DFT results

formula & symmetry & system & theory & remark & result \\
\hline
BeCd$_2$O$_3$ & Imm2, #44 & (001) in-plane biaxial strain of -2.4% & LDA & - & calculated bandgap energy 0.45 eV \\
CuMn2GeS4 & I-42m & - & r²SCAN & - & shortest Cu–S bond length 2.32 Å; shortest Ge–S bond length 2.40 Å; shortest Mn–S bond length 2.40 Å \\
Bi$_3$Se$_4$Br & C2/m, #12 & - & r2SCAN+rVV10 & - & calculated direct gap E$_g$,dir with spin-orbit coupling included 0.81 eV \\
BiSbOS$_2$ & P4/nmm, #129 & (001) in-plane biaxial strain of -3% & rVV10 & without LO-TO splitting & ω$_{max}$(Γ) 480 1/cm \\
NaHo₄S₅ & Immm & - & r²SCAN & - & K$_0$ 88 GPa \\
MnPd$_3$ & P6$_3$/mmc, #194 & - & r²SCAN & - & shear modulus 45.7 GPa; tensile modulus 125 GPa; ν 0.37; crystallographic density D$_x$ 10.4 g/cm³; bulk modulus 161 GPa; A^U 0.24 \\
YZr$_2$N$_3$ & P$\bar{3}$m1, #164 & - & MACE-MPA-0 (machine-learned potential) & - & C$_{44}$ 137.3 GPa; Poisson's ratio from the Hill-averaged bulk and shear moduli 0.245; longitudinal acoustic velocity (polycrystalline average) 7.597 km s⁻¹; transverse acoustic velocity v$_T$ in polycrystalline form 4.415 km s⁻¹; Θ$_D$ (elastic) 620.7 K \\
Au$_4$CuGa & Cmmm, #65 & - & r²SCAN & - & unit-cell edge length a 4.113 Å; unit-cell parameter b 11.35 Å; c lattice constant 4.146 Å; crystallographic density D$_x$ 15.80 g/cm³; nearest-neighbor distance averaged over all atoms 2.703 Å \\
Zr2Si on Si(110), with segregated Sn & - & - & r²SCAN & - & specific interfacial energy 0.79 J m⁻² \\
FeGa$_2$Al & P$\bar{4}$2$_1$m, #113 & temperature: 300 & Boltzmann equation in PET-MAD, on a structure that the potential relaxed and DFT didn't & - & direction-averaged lattice thermal conductivity at 300 K from the phonon BTE with a machine-learning interatomic potential 4.42 W m-1 K-1; lattice contribution to the thermal conductivity at 300 K, maximum over all directions (Boltzmann transport, machine-learnt potential) 4.71 W m-1 K-1; κ$_L$ along the lowest-κ direction at 300 K (MLIP, BTE) 3.85 W m-1 K-1; ratio of maximum to minimum directional lattice thermal conductivity at 300 K from the Boltzmann transport equation with a machine learning interatomic potential 1.22; orientation-averaged phonon thermal conductivity at 300 K excluding phonon-isotope scattering (BTE with MLIP force constants) 4.45 W m-1 K-1; MLIP-BTE average phonon linewidth normalized by frequency at 300 K 1.34 % \\
TmRh3C & Pm-3m & electrons & HSE & - & 600 K Seebeck coefficient when doped to 1e+18 carriers per cubic centimeter -5 μV/K; 600 K Seebeck coefficient when doped to 1e+19 carriers per cubic centimeter -6 μV/K; 600 K Seebeck coefficient when doped to 1e+20 carriers per cubic centimeter -9 μV/K; 600 K Seebeck coefficient when doped to 1e+21 carriers per cubic centimeter -22 μV/K \\
Fe2NiPb & P4/mmm & - & PBEsol+DMFT & - & largest persistent d-electron local moment in the paramagnet 2.310 μB; largest instantaneous d-shell moment m$_{inst}$ 2.595 μB \\
tetragonal Y$_2$BiO$_2$(001)/cubic PbSe(100) & - & - & r2SCAN+rVV10 & - & shortest nearest-neighbour distance across the interface 2.79 Å \\
Cs$_3$Ag$_2$CuF$_9$ & C2/m, #12 & - & r2SCAN+U & - & formation enthalpy -2.17 eV per atom \\
Sr$_3$Si$_2$B$_6$O$_{16}$ & P$\bar{1}$, #2 & temperature: 300 K & r²SCAN & - & κ$_L$ along a in a single 100 nm grain 4.0 W m-1 K-1; lattice thermal conductivity along the b axis within a single 100 nm grain 2.3 W m-1 K-1; lattice thermal conductivity κ$_L$ of an individual 100 nm crystallite along the c axis 4.3 W m-1 K-1 \\
CuGa$_2$AsSe$_2$ & I$\bar{4}$m2, #119 & - & r2SCAN+rVV10 & - & net magnetization 0.00 Bohr magnetons per atom \\
RaSi$_2$P$_2$ & P4$_2$mc, #105 & - & r²SCAN & - & E$_{hull}$ 3 meV/atom; cohesive energy (E$_{coh}$) 4.16 eV per atom; crystallographic density D$_x$ 4.68 g/cm³; heat of formation with spin-orbit effects included -0.646 eV per atom \\
B$_4$O$_5$S & P1, #1 & - & r2SCAN+rVV10 & - & atomic volume 12.8 Å^3/atom \\
ScVP & Pnma, #62 & - & r²SCAN & - & elastic stiffness C44 126 GPa; elastic stiffness C55 93.1 GPa; elastic stiffness C66 132 GPa \\
β-LiErO$_2$ & - & neutral point defect V$_\text{O}$, Wyckoff 4e, x = 0.49, y = 0.17, z = 0.16, oxygen-rich growth conditions & r²SCAN & - & formation enthalpy 7.06 eV \\
ZrTi$_2$WN$_2$(010) slab & Amm2, #38 & film 13.8 angstroms in thickness & r²SCAN & - & calculated bandgap energy 0.00 eV \\
La$_2$Al$_3$Ge & Pmm2, #25 & - & OFR2 & - & atomic volume 24.0 Å^3/atom \\
Sr$_2$Pd$_6$SnP & R$\bar{3}$m, #166 & - & r²SCAN & - & interband imaginary permittivity ε″ at 0.5 eV 53; interband imaginary permittivity ε″ at 0.75 eV 38; interband imaginary permittivity ε″ at 1 eV 24; interband imaginary permittivity ε″ at 1.25 eV 14; interband imaginary permittivity ε″ at 1.5 eV 13; interband imaginary permittivity ε″ at 2 eV 17 \\
F-43m BP(110) on Pm-3m CsPbCl3(110) & - & - & r2SCAN+rVV10 & - & interfacial work of separation 0.617 J m⁻²; shortest nearest-neighbour distance across the interface 1.94 Å; potential step due to the interface dipole 0.817 eV \\
CsCl-type ErMg(111)/tetragonal WSi$_2$(110) & - & - & r2SCAN+rVV10 & - & interfacial work of separation 2.82 J m⁻²; shortest nearest-neighbour distance across the interface 2.49 Å; ΔΦ (ErMg relative to WSi$_2$) -1.52 eV \\
Sc3NiAg & Fmmm & - & r²SCAN & - & zz component of the Ni electric-field-gradient tensor in its principal axis system -0.55 ×10²¹ V/m²; EFG asymmetry parameter η at the Ni site 0.00; absolute value of eQV_zz/h at the nickel nucleus 2.16 MHz; position of the highest-frequency peak in the nickel NQR spectrum 1.08 MHz; zz component of the Ag electric-field-gradient tensor in its principal axis system 3.24 ×10²¹ V/m²; EFG asymmetry parameter η at the Ag site 0.28 \\
CrRhAl5 & P4/mmm & - & r²SCAN & - & shortest Rh–Al bond length 2.49 Å; d$_{NN}$(Al–Al) 2.76 Å; shortest Cr–Al bond length 2.76 Å \\
Sc2Rh3Sn2 & R3m & - & r²SCAN & metallic, and in good metals electrons carry most of the heat & Pugh ratio (K/G) 2.04; v$_l$ 5.34 km s⁻¹; shear-wave speed c$_s$ 2.91 km s⁻¹; Debye-averaged speed of sound 3.24 km s⁻¹; Debye temperature θ$_D$ 367 K; minimal lattice thermal conductivity (k$_{min}$) 0.90 W m-1 K-1 \\
Tl$_3$SbS$_4$ & P$\bar{1}$, #2 & conduction electrons & HSE06 + spin-orbit coupling & - & highest power factor normalised by the relaxation time at 300 K 4.8 ×10¹⁰ W/(m K² s); highest power factor normalised by the relaxation time at 600 K 14 ×10¹⁰ W/(m K² s); highest power factor normalised by the relaxation time at 900 K 22 ×10¹⁰ W/(m K² s) \\
rutile GeO$_2$ & - & (N$_\text{O}$ + H$_\text{i}$) complex & HSE & - & M$_{tot}$ (q = +1) 1 μB; M$_{tot}$ (q = 0) 0 μB \\
fcc Cu(100)/TiO$_2$(112) (I4$_1$/amd) & - & - & r2SCAN+rVV10 & this method failed a lab check: work of separation & interfacial work of separation 0.829 J m⁻² \\
VNi$_2$/CdSe(0001) Schottky contact & - & - & r²SCAN & - & specific interfacial energy 0.91 J m⁻² \\